Simulation summary

Sc3Pd4Si4 in Immm
functional: r2SCAN
volume of the unit cell (Z = 2): 355.7 Å³

Nb2W2CN2 in Imm2
functional: SevenNet-0 (machine-learned potential)
conventional cell volume: 165.9 Å³
number of atoms in the cell: 14
volume per atom: 11.85 Å³

MoBiF6 in R-3
functional: r2SCAN
cell volume V (hexagonal axes): 388.8 Å³
number of formula units Z: 3
volume per atom: 16.20 Å³

Fe2Pd3Au3 in Pmmm
functional: r2SCAN
unit-cell volume: 123.0 Å³
number of formula units Z: 1